r2SCAN+rVV10 predicts that KNa4SnSb3 (space group P21/c) has a barycentre of the filled part of the Sb 5s band referenced to the valence band edge Ev of -8.36 eV, a 5p orbital population per Sb atom (occupied states) of 4.2 and a barycentre of the filled part of the Sb 5p band referenced to the valence band edge Ev of -1.38 eV.
r2SCAN+rVV10 predicts that monoclinic Tl2AgInBr6 (space group P21/c) has a barycentre of the filled part of the In 5s band referenced to the valence band edge Ev of -6.06 eV, a 5p orbital population per In atom (occupied states) of 1.5, a 4p orbital population per Br atom (occupied states) of 5.4 and a barycentre of the filled part of the Br 4p band referenced to the valence band edge Ev of -1.91 eV.
r2SCAN+rVV10 gives Ag2PbSeS (space group I4cm) a barycentre of the filled part of the Se 4p band referenced to the valence band edge Ev of -2.46 eV, a 3p orbital population per S atom (occupied states) of 4.9 and a barycentre of the filled part of the S 3p band referenced to the valence band edge Ev of -3.15 eV.